First-principles data

Crystal, Space group, Functional, Total DOS at the Fermi energy calculated with SOC [per eV per atom]
CaHf3TiSe8, R-3m, r²SCAN+rVV10, 0.22
LaNb6Sn6, "P6/mmm, #191", r2SCAN, 0.26
CsCuPaS4, "P2_1/m, #11", r²SCAN+rVV10, 0.12